Simulation summary

formula & space group & functional & result \\
\hline
Co$_{4}$Ga$_{3}$Zn & P4/mmm & HISS & stiffness matrix element C33 335.0 GPa; stiffness matrix element C44 136.6 GPa; Poisson's ratio (Voigt–Reuss–Hill average) 0.257; longitudinal sound velocity v$_{l}$ (polycrystalline) 6.272 km s⁻¹; S-wave velocity of the polycrystalline material 3.588 km s⁻¹; Debye temperature from elastic wave velocities 530.1 K \\
BaIInO$_{6}$ & P312 & r²SCAN & m$_{e}$* (∥ ab) 0.51 mₑ; electron effective mass along c 0.63 mₑ \\